DFT results

compound  space group  theory  B_0 [GPa]
monoclinic MnCuNaGeO4  Pc  r²SCAN+U  94
Zr2SnC MAX phase  P63/mmc  optB88-vdW  132
tetragonal Al5Cu  P4/mmm  DFT (r2SCAN)  103
triclinic C9H6O7Sr  P-1  r²SCAN+rVV10  26
monoclinic C7H3Cl2N  C2/m  r²SCAN+rVV10  12
RbSbS2  P-1  r²SCAN+rVV10  22
monoclinic CrF4 (chromium tetrafluoride)  P21/c  r²SCAN+U+rVV10  36
triclinic Ga2ZnSSe3  P1  PET-OMat-S (machine-learned potential)  38
cubic SnBa6O8  Fm-3m  SevenNet-0 (machine-learned potential)  68
monoclinic Sn4Cu3  C2/m  DFT (PBEsol)  83
inverse trirutile Cr2TeO6  -  r²SCAN+U  222
tetragonal MoLaPO  P4/nmm  DFT (r2SCAN)  113
tetragonal AgPt2Sc  P4/mmm  DFT (r2SCAN)  175
orthorhombic Pd2GeAs  Pmc21  DFT (r2SCAN)  124
rhombohedral Cd2TlBO3BrCl  R3  DFT (PBEsol)  26
rhombohedral NiAg6F8  R-3  r²SCAN+U  79
Zn5In  C2/m  DFT (r2SCAN)  52
orthorhombic PbNb5  Cmmm  DFT (r2SCAN)  164
rhombohedral MnTiS3O12  R3c  r²SCAN+U  57
hexagonal SrLiAs  P-6m2  SevenNet-l3i5 (machine-learned potential)  41
tetragonal SnRh2LaGe  P4/nmm  DFT (r2SCAN)  132
cubic HoB6 (holmium hexaboride)  Pm-3m  DFT (r2SCAN)  182
MgZnO2  Pbam  DFT (r2SCAN)  128
tetragonal RuCoSi  P4/nmm  DFT (r2SCAN)  227
A15 OsMo3  Pm-3n  DFT (r2SCAN)  305
rhombohedral Ta3In2Se6  R32  DFT (r2SCAN)  28
cubic GaZr3  Pm-3m  DFT (r2SCAN)  105
rhombohedral Cu31DyO48  R3  r²SCAN+U  196
NdCuO2  R-3m  DFT (r2SCAN)  117
monoclinic InAg3Ba2  Cm  DFT (r2SCAN)  34
rhombohedral WY6O12  R-3  DFT (r2SCAN)  156
SrPt2O4  P-1  DFT (r2SCAN)  127